| Formula | Space group | Method | Result |
|---|---|---|---|
| Cs3La3Si2Br4 | Cc | GGA-PBE | unit-cell volume (48 atoms) 2016 Å³ |
| zinc blende sodium chloride | - | GGA-PBE | cell volume V 243.3 Å³; number of atoms in the cell 8; volume per atom 30.41 Å³ |
| SrW2O6 | C2/m | HSE | unit cell volume 251.8 Å³; number of formula units Z 2 |
| SmOF | Pnma | GGA-PBEsol | conventional cell volume 155.3 Å³; number of atoms in the cell 12 |
| LaIrP | I4_1md | r2SCAN+rVV10 | conventional cell volume 245.3 Å³; number of atoms in the cell 12 |
| In3GaSbP3 | R3m | DFT-LDA | conventional cell volume (hexagonal axes) 610.8 Å³; number of formula units Z 3 |
| Tl2GeF6 | Fm-3m | PET-MAD-S 1.6 (machine-learned potential) | volume of the unit cell (36 atoms) 624.2 Å³ |
| Ba4Ag4Si2Te9 | Pbam | r2SCAN+rVV10 | conventional cell volume (Z = 2) 1206 Å³; volume per atom 31.75 Å³ |